Computed values

C$_2$NiY(100) in #38, terminated by a half-occupied layer of Y, with NiC$_2$ beneath
functional: r2SCAN
azimuthally averaged tensile surface stress: 0.4 N/m

Sc5SbBi4 in Immm, neutral Cu interstitial, 30-atom cell, from the pure elements
functional: PBEsol
formation energy E$_f$: 0.33 eV

wurtzite BrLi(10$\bar{1}$0), film 14.3 angstroms in thickness
functional: r²SCAN+rVV10
surface ionization potential: 7.42 eV

AsCaPt$_5$ in #148
functional: r2SCAN
Ca 3d projected DOS at the Fermi level (states/eV per Ca atom): 0.14
Pt 5d projected DOS at the Fermi level (states/eV per Pt atom): 0.57
As 4s projected DOS at the Fermi level (states/eV per As atom): 0.057
As 4p projected DOS at the Fermi level (states/eV per As atom): 0.31

orthorhombic perovskite SmScO3
functional: r²SCANh
second-order elastic constant C$_{33}$: 305 GPa
second-order elastic constant C$_{44}$: 90.9 GPa
second-order elastic constant C$_{66}$: 111 GPa

AgOs$_4$Zr$_5$ in #123, $\mathrm{Vac_{Ag}}^{0}$ center, at the Ag-rich extreme
functional: r2SCAN
formation energy of the unrelaxed defect: 1.14 eV

Y3AlSe6 in Cmc21
functional: r2SCAN
NLO coefficient d$_{powder}$: 7.73 pm/V
largest nonlinear optical coefficient d with fundamental and second harmonic polarised in the same direction: 11.6 pm/V
Miller coefficient: 0.043 pm/V

K4CuAgSb2 in C2/m
functional: r²SCAN+rVV10
mean Bader charge on potassium atoms: 0.74 e
mean Bader charge on copper atoms: -0.23 e
mean Bader charge on silver atoms: -0.37 e
mean Bader charge on antimony atoms: -1.18 e

Cu$_2$MgSSe$_3$Si in #8
functional: r2SCAN
V/N: 21.0 A^3/atom

CrO$_6$PbPu in #163
functional: r²SCAN+U
spontaneous magnetization: 0.36 T

Ga$_2$MgZn$_{10}$ in #69
functional: r2SCAN
perceptual lightness L*: 94
colour parameter a*: 0.00
b*: 0.00
C*: 0.00

PdPtTa$_2$ in #65, (001) biaxial strain, ε = +1.5%
functional: LAK
remark: doubtful
energy difference ΔE with respect to the unstrained lattice: 10.39 meV atom⁻¹